## defect-spinel Al2S3
r2SCAN meta-GGA results
gap slope with pressure: -3.8 meV/GPa
theoretical gap slope with log volume: 0.30 eV
hydrostatic bulk modulus: 78.5 GPa

## CaMgMnF6 in P-31c
r²SCAN+U results
gap slope with pressure: -15.5 meV/GPa
theoretical gap slope with log volume: 1.22 eV
theoretical least direct gap slope with log volume: 1.25 eV
log moment slope with log volume: 0.00
hydrostatic bulk modulus: 78.6 GPa

## BiFO in Pnma, orthorhombic
r²SCAN+rVV10 results
gap slope with pressure: -19.0 meV/GPa
theoretical gap slope with log volume: 1.49 eV
theoretical least direct gap slope with log volume: 0.62 eV
hydrostatic bulk modulus: 78.3 GPa

## AgMnO8P2 in P-1, triclinic
r²SCAN+U results
gap slope with pressure: -19.3 meV/GPa
theoretical gap slope with log volume: 0.43 eV
theoretical least direct gap slope with log volume: 0.50 eV
log moment slope with log volume: 0.00
hydrostatic bulk modulus: 22.5 GPa

## laffittite (AgAsHgS3)
r2SCAN meta-GGA results
gap slope with pressure: -32.7 meV/GPa
theoretical gap slope with log volume: 1.14 eV
theoretical least direct gap slope with log volume: 1.72 eV
hydrostatic bulk modulus: 34.9 GPa

## Sr4GeSi in R-3m
r2SCAN meta-GGA results
gap slope with pressure: -43.8 meV/GPa
theoretical gap slope with log volume: 1.33 eV
theoretical least direct gap slope with log volume: 1.33 eV
hydrostatic bulk modulus: 30.5 GPa

## Ca2Mo3O8 in P63mc
r²SCAN+U results
gap slope with pressure: 5.5 meV/GPa
theoretical gap slope with log volume: -0.62 eV
theoretical least direct gap slope with log volume: -0.45 eV
log moment slope with log volume: 0.16
hydrostatic bulk modulus: 113 GPa

## C32H30Ag2N4O8 in P-1, triclinic
r²SCAN+rVV10 results
gap slope with pressure: -15.9 meV/GPa
theoretical gap slope with log volume: 0.29 eV
theoretical least direct gap slope with log volume: 0.44 eV
hydrostatic bulk modulus: 18.3 GPa

## LiTaO3 in Cmcm
r2SCAN meta-GGA results
gap slope with pressure: 15.6 meV/GPa
theoretical gap slope with log volume: -2.29 eV
theoretical least direct gap slope with log volume: -2.37 eV
hydrostatic bulk modulus: 147 GPa
experiment: LiTaO3 (R3c): bulk modulus 125.9 GPa (single crystal, 298 K, constant E, Reuss value from measured single-crystal elastic constants)

## CdSe2Zn in R3m, rhombohedral
r²SCAN+rVV10 results
gap slope with pressure: 39.6 meV/GPa
theoretical gap slope with log volume: -2.33 eV
theoretical least direct gap slope with log volume: -2.33 eV
hydrostatic bulk modulus: 59.0 GPa

## CsPrMo2O8 in Pccm
r2SCAN meta-GGA results
remark: 4f levels left out
gap slope with pressure: -29.1 meV/GPa
theoretical gap slope with log volume: 1.03 eV
theoretical least direct gap slope with log volume: 1.03 eV
hydrostatic bulk modulus: 35.6 GPa

## Pb2(SO4)F2 in C2/c
r2SCAN meta-GGA results
gap slope with pressure: 12.3 meV/GPa
theoretical gap slope with log volume: -0.89 eV
theoretical least direct gap slope with log volume: -1.21 eV
hydrostatic bulk modulus: 72.5 GPa

## AcRbS4Sn in P2_1/m, monoclinic
r²SCAN+rVV10 results
gap slope with pressure: -65.7 meV/GPa
theoretical gap slope with log volume: 1.46 eV
theoretical least direct gap slope with log volume: 0.69 eV
hydrostatic bulk modulus: 22.2 GPa

## Co2H3Mo2NaO10 in C2/m, monoclinic
r²SCAN+U results
gap slope with pressure: -39.8 meV/GPa
theoretical gap slope with log volume: 2.51 eV
theoretical least direct gap slope with log volume: 2.55 eV
log moment slope with log volume: 0.02
hydrostatic bulk modulus: 63.0 GPa